Crystal	Symmetry	Functional	Remark	Result
CaMgSi	Pnma	PBE	-	volume of the conventional unit cell 275.2 Å³; number of formula units Z 4
Ge3Ni10O16	R-3m	r2SCAN+U	-	volume of the conventional unit cell (hexagonal axes, 87 atoms) 855.2 Å³; volume per atom 9.830 Å³
Te2VZr6	P-62m	MACE-MPA-0 (machine-learned potential)	-	volume of the conventional unit cell 193.5 Å³; number of atoms in the cell 9
C4H2P2OCl4	P-421m	r2SCAN+rVV10	-	volume of the conventional unit cell 493.0 Å³; number of atoms in the cell 26
RbZnCl3	Cmc21	r2SCAN+rVV10	-	volume of the conventional unit cell 547.8 Å³; number of formula units Z 4
merenskyite (palladium ditelluride)	-	PBE	-	volume of the conventional unit cell 75.90 Å³; number of atoms in the cell 3; volume per atom 25.30 Å³
Sc5YO9	P3m1	PBEsol	-	volume of the conventional unit cell 168.3 Å³; number of atoms in the cell 15; volume per atom 11.22 Å³
Au3ITe	R3m	r2SCAN+D4	-	volume of the conventional unit cell (hexagonal axes, Z = 3) 479.2 Å³
KLaHf2O6	Fm-3m	r2SCAN	-	volume of the conventional unit cell 555.1 Å³; number of atoms in the cell 40
Y3TaO7	P1	r2SCAN	-	volume of the conventional unit cell 299.0 Å³; number of atoms in the cell 22
HgI4Mg	P21/m	PBE+D3(BJ)	-	volume of the conventional unit cell 476.9 Å³; number of atoms in the cell 12
Al5Ir2Nb	I4/mmm	MACE-MPA-0 (machine-learned potential)	-	volume of the conventional unit cell 240.5 Å³; number of formula units Z 2
BiSbSe4	C2/m	rev-vdW-DF2	-	volume of the conventional unit cell 322.6 Å³; number of formula units Z 2; volume per atom 26.88 Å³
zinc(II) selenide	P42/mnm	AM05	-	volume of the conventional unit cell 190.5 Å³; number of formula units Z 4; volume per atom 23.81 Å³
GeW2	P-3m1	HSE06	-	volume of the conventional unit cell 47.73 Å³; number of atoms in the cell 3
SrAuO2	C2/m	PET-OMAD-S (machine-learned potential)	-	volume of the conventional unit cell 247.1 Å³; number of atoms in the cell 16; volume per atom 15.44 Å³
F3FrHg	Pm-3m	r2SCAN	-	volume of the conventional unit cell (Z = 1) 98.25 Å³
M'-lutetium tantalate	-	r2SCAN	-	volume of the conventional unit cell (12 atoms) 143.5 Å³; volume per atom 11.96 Å³
silicon monoselenide	Pmna	r2SCAN+rVV10	-	volume of the conventional unit cell 212.3 Å³; number of atoms in the cell 8
NbV2Si6	C222	HISS	-	volume of the conventional unit cell (18 atoms) 232.4 Å³
MgMnO2	P3m1	PBE	not the ground state	volume of the conventional unit cell (Z = 1) 51.80 Å³; volume per atom 12.95 Å³
BaPb3S5SeSr2	Cm	HSE06	-	volume of the conventional unit cell 686.5 Å³; number of atoms in the cell 24
HO5PZn2	P-1	r2SCAN	-	volume of the conventional unit cell (Z = 2) 194.0 Å³
AuCu6InS4	R-3	PET-OMAD-S (machine-learned potential)	-	volume of the conventional unit cell (hexagonal axes) 559.2 Å³; number of formula units Z 3
F4FrZn	I4/mcm	r2SCAN	-	volume of the conventional unit cell (Z = 4) 408.0 Å³
α-vanadia	-	r2SCAN+U	-	volume of the conventional unit cell (Z = 2) 178.8 Å³; volume per atom 12.77 Å³
NiPdSnY	F-43m	r2SCAN	-	volume of the conventional unit cell 289.3 Å³; number of formula units Z 4
Cr2Si2Y	I4/mmm	r2SCAN	-	volume of the conventional unit cell (10 atoms) 169.7 Å³
NiAs-type titanium(II) sulfide	-	PBEsol	-	volume of the conventional unit cell (Z = 2) 57.18 Å³
SeSnTe5Zn5	Cm	PET-OMAD-S (machine-learned potential)	-	volume of the conventional unit cell (24 atoms) 670.5 Å³
Ni3Sc2Zn	P63/mmc	r2SCAN	-	volume of the conventional unit cell 168.6 Å³; number of atoms in the cell 12
Fe6ZnInH2	P-6m2	r2SCAN	-	volume of the conventional unit cell 108.1 Å³; number of atoms in the cell 10